Compound, Space group, Method, Result
Ti2RuFeO6, Cm, PBEsol, volume of the unit cell (20 atoms) 280.4 Å³
TiReS4, P-6m2, rev-vdW-DF2, unit cell volume (6 atoms) 109.6 Å³
Lu2Zr3S9, R-3m, r2SCAN+rVV10, "unit cell volume (hexagonal axes, 84 atoms) 1967 Å³"
KFeBr3, Pnma, r2SCAN+U, unit cell volume (20 atoms) 564.4 Å³; volume per atom 28.22 Å³
AgAuSe, Cmcm, r2SCAN, unit cell volume (12 atoms) 285.7 Å³
Ca2SnO4, Pbam, AM05, volume of the conventional unit cell (Z = 2) 182.8 Å³
BaPd3Sb5, P6/mmm, r2SCAN, cell volume V 239.0 Å³; number of atoms in the cell 9
Ag2CdSiTe3Se, P1, r2SCAN+rVV10, unit cell volume (8 atoms) 235.7 Å³